First-principles data

orthorhombic potassium difluorophosphate (KPO₂F₂) in No. 62; r2SCAN meta-GGA; formation energy from the elements: -2.70 eV atom⁻¹